Calculated properties

Within r2SCAN meta-GGA, hexagonal rhenium diboride in #194 is found to have a unit-cell volume of 54.42 Å³ and a number of formula units Z of 2.
Within PET-MAD-S 1.6 (machine-learned potential), MgCdHgS3 in Imm2 is found to have a unit-cell volume of 296.3 Å³ and a number of atoms in the cell of 12.
Within rVV10, monoclinic ordered HfS0.5Se1.5 in #6 is found to have a unit-cell volume (6 atoms) of 150.4 Å³ and a volume per atom of 25.06 Å³.
Within vdW-DF3-opt1, Ge7S2SeTe4 in R3m is found to have a unit-cell volume (hexagonal axes, 42 atoms) of 1013 Å³.
Within DFT (PBEsol), Sn2Ge3Si3 in P3m1 is found to have a unit-cell volume (8 atoms) of 194.8 Å³.
Within r2SCAN meta-GGA, Rb2K4AsBi in Amm2 is found to have a unit-cell volume (Z = 2) of 701.7 Å³.
monoclinic Cu2ZnGeS3Te in #8 was studied in N12, where its unit-cell volume equals 322.2 Å³ and its number of atoms in the cell equals 16.
tetragonal Mg2Y2Au2AgZn in #115 was studied in DFT (PBEsol), where its unit-cell volume equals 158.8 Å³ and its number of formula units Z equals 1.
rhombohedral RbIF6 in #166 was studied in r²SCAN+D3(BJ)-ATM, where its unit-cell volume (hexagonal axes, Z = 3) equals 415.3 Å³.
Within r²SCAN+SOC, tetragonal Zr4AgGa in #97 is found to have a unit-cell volume (12 atoms) of 249.5 Å³.
Within r2SCAN meta-GGA, orthorhombic ordered Si0.5Sn0.5 in #44 is found to have a unit-cell volume (8 atoms) of 228.8 Å³.
monoclinic CaGaSiAs3 in #9 was studied in r²SCAN+rVV10, where its unit-cell volume equals 597.1 Å³, its number of formula units Z equals 4 and its volume per atom equals 24.88 Å³.
tetragonal Zn2SnSiAs4 in #82 was studied in r²SCAN-L, where its unit-cell volume equals 376.3 Å³, its number of formula units Z equals 2 and its volume per atom equals 23.52 Å³.
Within r2SCAN meta-GGA, orthorhombic Ba3ZnGa4 in #59 is found to have a unit-cell volume of 479.0 Å³ and a number of atoms in the cell of 16.
tetragonal CoSbO4 in #109 was studied in r²SCAN+U, where its unit-cell volume equals 259.2 Å³ and its number of formula units Z equals 4.
Within r²SCAN+rVV10, tetragonal BaOsO5 in #75 is found to have a unit-cell volume of 106.5 Å³, a number of formula units Z of 1 and a volume per atom of 15.21 Å³.